We ran r2SCAN meta-GGA on Zr3TaFe8 (space group P3m1, trigonal) and found that its bulk modulus B_0 is 144 GPa.
When NiCo2In3 (space group P4/mmm, tetragonal) is calculated with HSE12s (remark: doubtful), the bulk modulus B_0 is 93 GPa.
When PtAlGe (space group F-43m, cubic) is calculated with r2SCAN meta-GGA, the bulk modulus B_0 is 139 GPa.
When CsAg(SeO4)2 (space group C2/m, monoclinic) is calculated with r2SCAN meta-GGA, the bulk modulus B_0 is 23 GPa.